Calculated properties

When hexagonal LuPt₂Sn (space group #194) is calculated with PBE, the volume of the unit cell is 160.3 Å³ and the number of formula units Z is 2.
We ran r2SCAN+rVV10 on Pt2In2Te5 (space group P-3m1) and found that its volume of the unit cell is 1515 Å³ and its number of formula units Z is 6.
When CaMg2 (space group P63/mmc) is calculated with r²SCAN, the volume of the unit cell (12 atoms) is 339.4 Å³.
We ran PBEsol on rhombohedral V₂WHf₂C₅ (space group #166) and found that its volume of the unit cell (hexagonal axes) is 310.9 Å³ and its number of atoms in the cell is 30.